Calculated properties

V₅Sn in Cmmm
functional: GGA-PBEsol
cell volume (12 atoms): 169.6 Å³
volume per atom: 14.14 Å³

NaLi₂Se₈S in Imm2
functional: r²SCAN
cell volume: 582.2 Å³
number of formula units Z: 2

PbGe₃ in P3m1
functional: revPBE+D3(BJ)
unit cell volume (8 atoms): 221.2 Å³

CsSnFBr₂ in P2₁/m
functional: PET-MAD-S 1.6 (machine-learned potential)
cell volume (Z = 2): 316.8 Å³

cadmium metal in Fm3̄m
functional: r²SCAN
unit cell volume: 86.83 Å³
number of atoms in the cell: 4

NaBiNiWO6 in Pc
functional: r²SCANh
unit cell volume: 237.6 Å³
number of atoms in the cell: 20

rhombohedral graphite (carbon) in R3̄m
functional: GFN1-xTB (tight binding)
conventional cell volume (hexagonal axes): 51.32 Å³
number of atoms in the cell: 6
volume per atom: 8.553 Å³

CdZrIrNi in F4̄3m
functional: LDA
unit-cell volume (Z = 4): 249.3 Å³
volume per atom: 15.58 Å³